Compound, Space group, Theory, Result, measured
La₅PdIn₄, "P4/mmm, no. 123", r2SCAN meta-GGA, formation energy relative to the convex hull 48 meV/atom; cohesive energy 3.99 eV/atom; DOS at EF 0.72 per eV per atom; bare linear specific-heat coefficient γb 17.1 mJ/(mol K²); density 7.08 g/cm^3, -
Zr₄NiPd, "P4/mmm, no. 123", PBEsol+DMFT, γ 14.718 mJ/(mol K²), -
In2Po3, Imm2, r2SCAN+rVV10, formation energy relative to the convex hull 8 meV/atom; cohesive energy 2.78 eV/atom; DOS at EF 0.015 per eV per atom; bare linear specific-heat coefficient γb 0.15 mJ/(mol K²); density 7.40 g/cm^3; formation energy E_f calculated with spin–orbit coupling (SOC) -0.196 eV/atom, -
Ag₂BeSiTe₄, "I4̄, no. 82", "r2SCAN+rVV10, harmonic, at constant volume", harmonic phonon specific heat Cph at 298 K using the r2SCAN functional 184.0 J/(mol K), -
Sr₂BiS₄, "Pbam, no. 55", r2SCAN+rVV10, formation energy relative to the convex hull 104 meV/atom; cohesive energy 4.18 eV/atom; DOS at EF 0.53 per eV per atom; bare linear specific-heat coefficient γb 8.82 mJ/(mol K²); density 4.62 g/cm^3; formation energy E_f calculated with spin–orbit coupling (SOC) -1.451 eV/atom, -
Co₂NiZn₈, "Immm, no. 71", r2SCAN meta-GGA, formation energy relative to the convex hull 101 meV/atom; cohesive energy 2.38 eV/atom; DOS at EF 0.26 per eV per atom; bare linear specific-heat coefficient γb 6.7 mJ/(mol K²); density 8.05 g/cm^3, -
K2PtCl4, P4/mmm, GGA-PBEsol, lowest zone-center optical phonon frequency (negative if imaginary) 80.33 cm^-1; linear CTE α_avg (300 K) 44.98 ppm/°C; CTE perpendicular to c at room temperature 32.59 ppm/°C; c-axis coefficient of thermal expansion (CTE) at room temperature 69.75 ppm/°C; thermodynamic Grüneisen parameter γth at room temperature 1.399; constant-pressure heat capacity (Cp) at room temperature 174.37 J/(mol K), heat capacity 180.2 J/(mol K) (298 K)
MoW₂N₃, "Cm, no. 8", PBEsol+DMFT, γ 8.052 mJ/(mol K²), -
NiAl, "Pmmn, no. 59", r2SCAN meta-GGA, formation energy relative to the convex hull 69 meV/atom; cohesive energy 4.73 eV/atom; DOS at EF 0.45 per eV per atom; bare linear specific-heat coefficient γb 2.14 mJ/(mol K²); density 5.99 g/cm^3, NiAl (Pm-3m): density 5.9 g/cm³ (298 K)
Ti₂CuIn, "I4/mmm, no. 139", PBEsol+DMFT at 600 K with a fixed double counting, magnetic-ion share of the DMFT DOS at the gap edge where that share is smaller (0 if gapless or if a wide band sets the gap) 0.00 %; electronic heat capacity coefficient by DMFT 14.56 mJ/(mol K²), -
TiAgCu, "I4mm, no. 107", PBEsol+DMFT, γ 10.620 mJ/(mol K²), -
La₈IrSe₄S₃, "R3̄m, no. 166", r2SCAN+rVV10, formation energy relative to the convex hull 0.0 meV/atom; cohesive energy 6.01 eV/atom; DOS at EF 0.51 per eV per atom; bare linear specific-heat coefficient γb 19.4 mJ/(mol K²); density 6.57 g/cm^3; formation energy E_f calculated with spin–orbit coupling (SOC) -2.162 eV/atom, -
MnFe₂Ni, "P6̄m2, no. 187", PBEsol+DMFT, γ 27.592 mJ/(mol K²), -
Sr₂CdP₂, "Cmc2₁, no. 36", "r2SCAN+rVV10, quasi-harmonic to first order, at constant pressure, with the electrons' part, if any", "CP (r²SCAN, T = 300 K) 120.0 J/(mol K)", -
CoCu3In2, Cm, PBEsol+DMFT, γ 21.198 mJ/(mol K²), -
Dy₂CdTe₄, "Fd3̄m, no. 227", r2SCAN+rVV10, phonon entropy Sph(50 K) 66.5 J/(mol K); phonon entropy Sph(100 K) 151.9 J/(mol K); phonon entropy Sph(200 K) 261.1 J/(mol K); phonon entropy Sph(298 K) 329.0 J/(mol K); phonon entropy Sph(600 K) 449.4 J/(mol K); phonon entropy Sph(1000 K) 538.3 J/(mol K), -